Calculated properties

Mo2TlCsO8 [P-3m1] / r2SCAN meta-GGA / E above hull: 10 meV atom⁻¹ / cohesive energy per atom: 4.96 eV/atom / ρ_calc: 4.34 g cm⁻³ / DFT+SOC formation energy: -1.884 eV/atom
Na2H2Te [C2/c] / r2SCAN meta-GGA / E above hull: 23 meV atom⁻¹ / cohesive energy per atom: 2.47 eV/atom / ρ_calc: 2.91 g cm⁻³ / DFT+SOC formation energy: -0.650 eV/atom
Cd3MgRbSb3 [Pmm2] / r2SCAN+rVV10 / E above hull: 5 meV atom⁻¹ / cohesive energy per atom: 2.22 eV/atom / ρ_calc: 5.48 g cm⁻³ / DFT+SOC formation energy: -0.340 eV/atom
CuAcPbS3 [P21/m] / r2SCAN+rVV10 / E above hull: 52 meV atom⁻¹ / cohesive energy per atom: 4.70 eV/atom / ρ_calc: 6.59 g cm⁻³ / DFT+SOC formation energy: -1.272 eV/atom
Ce2NaRbS4 [Imma] / r2SCAN+rVV10 / E above hull: 43 meV atom⁻¹ / cohesive energy per atom: 4.93 eV/atom / ρ_calc: 3.92 g cm⁻³
PtCs2H4 [P42/mnm] / r2SCAN meta-GGA / E above hull: 0.0 meV atom⁻¹ / cohesive energy per atom: 2.83 eV/atom / ρ_calc: 4.58 g cm⁻³ / DFT+SOC formation energy: -0.481 eV/atom
BiB3O6 [Pca21] / r2SCAN meta-GGA / E above hull: 0.0 meV atom⁻¹ / cohesive energy per atom: 6.10 eV/atom / ρ_calc: 6.35 g cm⁻³ / DFT+SOC formation energy: -2.255 eV/atom; vs experiment: BiB3O6 (α, C2): density = 5.033 g/cm³ (single crystal)
CaBa2F8 [Cm] / r2SCAN meta-GGA / E above hull: 51 meV atom⁻¹ / cohesive energy per atom: 4.60 eV/atom / ρ_calc: 4.60 g cm⁻³